{"formula": "B2 C1 N1 Ni2 Y2", "sg": "P4mm, no. 99", "xc": "r²SCAN", "elastic stiffness constant C11 [GPa]": 293, "elastic stiffness constant C12 [GPa]": 128, "elastic stiffness constant C13 [GPa]": 115, "elastic stiffness constant C33 [GPa]": 305, "elastic stiffness constant C44 [GPa]": 98.6, "elastic stiffness constant C66 [GPa]": 139}
{"formula": "Ga1 Pt6 Sn1", "sg": "P4/mmm, no. 123", "xc": "r²SCAN", "elastic stiffness constant C11 [GPa]": 316, "elastic stiffness constant C12 [GPa]": 191, "elastic stiffness constant C13 [GPa]": 186, "elastic stiffness constant C33 [GPa]": 316, "elastic stiffness constant C44 [GPa]": 83.2, "elastic stiffness constant C66 [GPa]": 84.4}